{"compound": "rutile stannic oxide", "system": "point defect Nb_Sn", "method": "HSE06 hybrid DFT", "remark": "shallow levels aren't counted", "charge state stable across the entire band gap [e]": 1}